{"compound": "Ba4BiAsO", "space_group": "Cmcm", "method": "HSE06", "calculated least direct gap [eV]": 1.15, "calculated band gap with spin-orbit coupling [eV]": 0.74, "calculated least direct gap with spin-orbit coupling [eV]": 0.76}
{"compound": "Tm2SnTe", "space_group": "I41/amd", "method": "r2SCAN+rVV10", "remark": "without scattering by electrons; metallic, and in good metals electrons carry most of the heat; the lattice part leaves out scattering by electrons, so may be too high", "lattice thermal conductivity along a at 300 K by the Boltzmann equation in r2SCAN [W/(m K)]": 17.73, "lattice thermal conductivity along b at 300 K by the Boltzmann equation in r2SCAN [W/(m K)]": 17.73, "lattice thermal conductivity along c at 300 K by the Boltzmann equation in r2SCAN [W/(m K)]": 11.24, "mean lattice thermal conductivity with one isotope of each element at 300 K by the Boltzmann equation in r2SCAN [W/(m K)]": 15.78, "lattice thermal conductivity in its best direction at 300 K by the Boltzmann equation in r2SCAN [W/(m K)]": 17.73}
{"compound": "Pb2ScInBr8", "space_group": "P2/m", "method": "HSE06", "calculated band gap [eV]": 2.24}
{"compound": "Pt3Li2", "space_group": "P-3m1", "method": "r2SCAN+SOC", "volume [Å³ per atom]": 14.0}